MoRu2Co3 (P3m1) by PBE (remark: another spin order may be lower) => total magnetization 3.58 μB per formula unit
TiMo (Cmmm) by r2SCAN => total magnetization 0.00 μB per formula unit
LaCr2SiGeC (P4mm) by r2SCAN (remark: another spin order may be lower) => total magnetization 2.85 μB per formula unit
Ca2VO4 (I4/mmm) by PBEsol (remark: other calculations of this phase find no net moment) => total magnetization 0.78 μB per formula unit